Calculated properties

- TiRu2IrO8 in No. 47: PBE magnetic moment per formula unit 0.12 μB
- SrY2BeO5 in No. 46: r2SCAN magnetic moment per formula unit 0.00 μB
- BaVAs2O8 in No. 12: AM05 (remark: other calculations of this phase find no net moment) magnetic moment per formula unit 1.00 μB
- GdSc4 in No. 139: PBEsol+U (remark: not the ground state) magnetic moment per formula unit 7.46 μB
- MnThSe3 in No. 63: r2SCAN magnetic moment per formula unit 0.00 μB
- cubic perovskite strontium ferrate(IV) in No. 221: HSE06 magnetic moment per formula unit 4.0 μB
- TlCu5V3O13 in No. 2: r2SCAN magnetic moment per formula unit 0.00 μB
- Fe9O10 in No. 2: r²SCAN+U magnetic moment per formula unit 6.00 μB